Calculated properties

InAlGa2Sb4 (space group Amm2) by r2SCAN → unit cell volume 488.6 Å³, number of atoms in the cell 16
Cd2SeTe (space group R3m) by r2SCAN → unit cell volume (hexagonal axes) 384.1 Å³, number of atoms in the cell 12
ordered WAl0.25In0.75O4 (space group P-1) by CHGNet 0.3.0 (machine-learned potential) → unit cell volume (24 atoms) 294.0 Å³, volume per atom 12.25 Å³
ScTi2FeO6 (scandium titanium iron oxide) (space group R3) by SevenNet-l3i5 (machine-learned potential) → unit cell volume (hexagonal axes) 331.4 Å³, number of atoms in the cell 30
La3Mg2Rh3 (space group P63/mcm) by r2SCAN → unit cell volume 362.9 Å³, number of atoms in the cell 16, volume per atom 22.68 Å³
perovskite CsCaH3 (space group Pm-3m) by vdW-DF → unit cell volume 102.8 Å³, number of formula units Z 1
Mg4S3Te (space group Amm2) by LDA → unit cell volume 397.5 Å³, number of formula units Z 2
copper indium oxide (space group R3m) by revPBE+U → unit cell volume (hexagonal axes, 12 atoms) 182.7 Å³
Ca4FeO5 (calcium iron oxide) (space group C2/m) by r2SCAN+U → unit cell volume (20 atoms) 260.6 Å³
iron monoaluminide (space group Pm-3m) by LAK (remark: doubtful) → unit cell volume (2 atoms) 26.50 Å³, volume per atom 13.25 Å³
ordered Mg0.6Hg0.4O (space group R-3m) by PET-OMat-S (machine-learned potential) → unit cell volume (hexagonal axes) 352.0 Å³, number of atoms in the cell 30
LaRuSi (space group P4/nmm) by PET-OMAD-S (machine-learned potential) → unit cell volume (6 atoms) 125.3 Å³